With r²SCAN+rVV10, we obtain for a (10-1) slab of monoclinic Nd(OH)$_{2}$F (P2$_{1}$/m) (remark: 4f levels left out) a surface IP of 6.70 eV.

Calculations on a (001) slab of monoclinic LiAl$_{5}$Sb$_{4}$Te$_{2}$ (C2) with r²SCAN+rVV10 yield a surface IP of 3.96 eV.

With r²SCAN+rVV10, we obtain for the (11-20) surface of MgCd4Te5 (R3m) (ending in MgCd4Te5 over MgCd4Te5, from the bulk band edges) a surface IP of 5.59 eV.

Calculations on the (010) surface of BaBOF3 (P21/c) (ending in F over Ba, from the bulk band edges) with DFT-r2SCAN yield a surface IP of 7.92 eV.

With DFT-HSE06, we obtain for a (001) slab of cubic cadmium oxide (Fm-3m) (21.2 Å film) (remark: doubtful: this k-mesh is coarse for a metal) a surface IP of 5.53 eV.

With vdW-DF3-opt1, we obtain for the (11-20) surface of InGa4PAs4 (R3m) (8.1 Å film) a surface IP of 5.17 eV.

Calculations on a 2D slab of monoclinic nickel disulfide (P2$_{1}$/c) (1 layer) with r²SCAN+rVV10 yield a surface IP of 5.45 eV.

Calculations on a (100) slab of cubic LaNiSb (F-43m) (no spin) with DFT-r2SCAN yield a surface IP of 3.39 eV.

With DFT-r2SCAN, we obtain for a (010) slab of monoclinic Sc$_{2}$Ti$_{2}$O$_{7}$ (C2/m) (Sc-terminated, with 2 O beneath, from the bulk band edges) a surface IP of 7.03 eV.

With DFT-r2SCAN, we obtain for a (100) slab of tetragonal SrAg$_{2}$Se$_{2}$ (I4$_{1}$/amd) a surface IP of 5.04 eV.

Calculations on the (01-12) surface of CaBPO5 (P3121) (ending in BO2 over O, from the bulk band edges) with DFT-HSE06 yield a surface IP of 9.25 eV.

With DFT-HSE06, we obtain for a (001) slab of chalcopyrite In$_{0.5}$Al$_{0.5}$As (terminated by half a layer of InAl, with 2 As beneath, from the bulk band edges) a surface IP of 5.20 eV.

With DFT-r2SCAN, we obtain for a (01-11) slab of trigonal BaZn$_{2}$As$_{2}$ (P-3m1) a surface IP of 3.56 eV.

Calculations on a (001) slab of B-type terbium disilicate (O-terminated, with O, O and Si beneath, from the bulk band edges) with DFT-HSE06 (remark: 4f levels left out) yield a surface IP of 8.08 eV.

Calculations on the (110) surface of LiAlO2 (I41/amd) (9.6 Å film) with PBEsol+D3(BJ) yield a surface IP of 5.73 eV.

With DFT-HSE06, we obtain for a (01-1) slab of α-yttrium pyrosilicate (P-1) (terminated by 3 O, with O beneath, from the bulk band edges) a surface IP of 8.46 eV.

Calculations on a 2D slab of bismuth telluride with DFT (LDA) yield an IP of 5.44 eV.

Calculations on the (10-1) surface of Ga2Si2O7 (C2/c) with DFT-r2SCAN yield a surface IP of 8.61 eV.

Calculations on a (010) slab of orthorhombic AgPtAsS$_{2}$ (Cmc2$_{1}$) (Ag-terminated, with S beneath, from the bulk band edges) with DFT-r2SCAN yield a surface IP of 4.47 eV.

Calculations on a (01-18) slab of rhombohedral ordered Mg$_{0.5}$Hg$_{0.5}$S (R3m) (MgHgS$_{2}$-terminated, with MgHgS$_{2}$ beneath, from the bulk band edges) with DFT-HSE06 yield a surface IP of 6.42 eV.

Calculations on a (10-10) slab of 1:2 ordered perovskite barium calcium niobate (terminated by half a layer of BaCaO, with 2 O beneath, from the bulk band edges) with DFT-HSE06 yield a surface IP of 4.96 eV.

With DFT-r2SCAN, we obtain for the (100) surface of Sc3AsTe3 (I4132) a surface IP of 4.95 eV.

Calculations on a (111) slab of double perovskite NaBa$_{2}$ReO$_{6}$ (terminated by half a layer of Na, with Ba beneath, from the bulk band edges) with DFT-HSE06 yield a surface IP of 4.67 eV.

Calculations on a sheet of RhSeI (P21/m) (2 layers) with DFT-r2SCAN yield a surface IP of 5.31 eV.

With DFT-r2SCAN, we obtain for a (001) slab of orthorhombic Na$_{2}$S$_{2}$O$_{6}$·2H$_{2}$O (Pnma) (terminated by 2 H, with O beneath, from the bulk band edges) a surface IP of 7.58 eV.

Calculations on a (100) slab of triclinic SrCuO$_{2}$(O$_{2}$) (P-1) (O-terminated, with O, O and Sr beneath, from the bulk band edges) with DFT-HSE06 yield a surface IP of 6.64 eV.

With r²SCAN+rVV10, we obtain for a (100) slab of monoclinic Ba$_{6}$TeSe$_{2}$S$_{3}$ (C2/m) (Ba-terminated, with BaSeS beneath, from the bulk band edges) a surface IP of 4.16 eV.

Calculations on a (100) slab of tetragonal Li$_{2}$EuGeS$_{4}$ (I-42m) with DFT-r2SCAN yield a surface IP of 4.53 eV.

With DFT-r2SCAN, we obtain for the (10-1) surface of Ca4Hf3Ta2N10 (C2/m) a surface IP of 3.64 eV.

Calculations on a (10-10) slab of trigonal SrZnNiF$_{6}$ (P-31c) (terminated by Zn (out of ZnNi), with half a layer of F, half a layer of F, Ni (out of ZnNi) and Sr$_{2}$F$_{4}$ beneath, from the bulk band edges) with DFT-HSE06 yield a surface IP of 8.01 eV.

With DFT-r2SCAN, we obtain for the (001) surface of Rb4Pt3S5 (Fmmm) a surface IP of 2.64 eV.

With DFT (LDA), we obtain for a (11-20) slab of rhombohedral MgCd$_{3}$STe$_{3}$ (R3m) (4.5 Å film) a surface IP of 5.82 eV.